Task: estimate the DFT (r2SCAN) result for NaAgS [F-43m].
Answer: unit-cell volume 246.0 Å³ and number of formula units Z 4

Q: What does SevenNet-l3i5 (machine-learned potential) give for Hf3NbFe8 [P3m1]?
A: The unit-cell volume (12 atoms) is 167.3 Å³.

Q: What does DFT (r2SCAN) give for RuSc2Ge2 [No. 71]?
A: The unit-cell volume is 176.5 Å³ and the number of formula units Z is 2.

Q: What does DFT (PBEsol) give for 2H-CuYO2?
A: The unit-cell volume (Z = 2) is 120.4 Å³.